Calculations on U2LiRbSe4 (space group Cmcm) with r2SCAN+rVV10 yield an energy above hull of 5 meV/atom, a cohesive energy of 4.74 eV/atom, a density of 6.55 g/cm³ and a formation energy with spin-orbit coupling of -1.560 eV/atom.